Computed values

Compound	Symmetry	Method	Remark	Result
Cs3Mo2O8	C2/c	r2SCAN+U	the magnetic order is undecided	total magnetization per formula unit 1.00 μB
La4O5Se	P-3m1	r2SCAN	-	magnetic moment 0.00 μB per formula unit
Ca3ErPd4	Im-3m	r2SCAN	4f moments left out	total magnetization per formula unit 0.00 μB
CoCu4Ni3	P4mm	LDA	another spin order may be lower	net moment per formula unit 3.19 μB
AlCoCuNi	I-4m2	PW91	another spin order may be lower	magnetic moment 0.91 μB per formula unit
Cr6La6O17	C2	r2SCAN+U	-	net magnetic moment 0.00 μB/formula unit
LaPt4Ag	F-43m	r2SCAN	-	net magnetic moment 0.00 μB per formula unit
CsCu3Na2P2	R-3m	HSEsol	-	magnetic moment per formula unit 0.00 μB